When MgNi6 (space group R-3) is calculated with r2SCAN, the unit cell volume (hexagonal axes) is 236.7 Å³, the number of atoms in the cell is 21 and the volume per atom is 11.27 Å³.